Crystal, Symmetry, Theory, Fermi-level density of states [per eV per atom]
ZrTi2AuN, "P4/mmm, no. 123", r²SCAN, 0.46